crystal & functional & result \\
\hline
Al(111)/BaMg2P2(10-11) interface, lattice match 2 & r²SCAN+rVV10 & smallest cross-interface atomic separation 2.39 Å; interface dipole Δ 1.39 eV \\
P41212 SiO2(100) on Fm-3m ZrO2(110) & r²SCAN+rVV10 & smallest cross-interface atomic separation 1.62 Å \\